{"compound": "CoNi5Ga6", "space_group": "No. 71", "method": "DFT (r2SCAN)", "Co 3d orbital occupancy per atom": 7.9, "band center ε_3d − E_F of occupied Co states [eV]": -2.39, "Ni 3d orbital occupancy per atom": 8.9, "band center ε_3d − E_F of occupied Ni states [eV]": -2.27, "Ga 4s orbital occupancy per atom": 1.1, "band center ε_4s − E_F of occupied Ga states [eV]": -7.94}
{"compound": "CeSi5", "space_group": "No. 71", "method": "DFT (r2SCAN)", "Im ε_inter at ħω = 0.5 eV": 72, "Im ε_inter at ħω = 0.75 eV": 59, "Im ε_inter at ħω = 1 eV": 55, "Im ε_inter at ħω = 1.25 eV": 40, "Im ε_inter at ħω = 1.5 eV": 35, "Im ε_inter at ħω = 2 eV": 29}
{"compound": "Ba3ZnO4", "space_group": "No. 167", "system": "p-type conduction", "method": "r²SCAN with spin–orbit coupling", "900 K Seebeck coefficient when doped to 1e+18 carriers per cubic centimeter [μV/K]": 800, "900 K Seebeck coefficient when doped to 1e+19 carriers per cubic centimeter [μV/K]": 602, "900 K Seebeck coefficient when doped to 1e+20 carriers per cubic centimeter [μV/K]": 404, "900 K Seebeck coefficient when doped to 1e+21 carriers per cubic centimeter [μV/K]": 209}
{"compound": "NaHgCl3", "space_group": "Pnma", "method": "r²SCAN+rVV10 shifted to the HSE06 gap", "a-axis refractive index at 589 nm": 1.81, "refractive index at 589 nm for light polarized along b": 1.77, "n_c(589 nm)": 1.95}